Calculated properties

[DFT (LDA)] GeSeSnTe in Pm, neutral tin antisite on the tellurium site, pure-element reservoirs, 32-atom supercell (remark: doubtful: it includes the strain energy of another functional's geometry): formation energy E_f = 1.3 eV
[PET-MAD-S 1.6 (machine-learned potential)] Al2Pt4ScY in P-6m2, neutral platinum vacancy (next to 3 Al, 4 Pt, 3 Sc and 1 Y), pure-element reservoirs, 32-atom supercell: formation energy E_f = 2.3 eV
[HSE06+D3] ReSe6TaW in P1, neutral selenium vacancy, Se-rich: formation energy E_f = 3.4 eV
[PET-OMAD-S (machine-learned potential)] Ag3Al5 in P2/m, neutral aluminum vacancy (next to 4 Ag and 8 Al), Ag-rich case, periodic cell with 32 atoms: formation energy E_f = 0.5 eV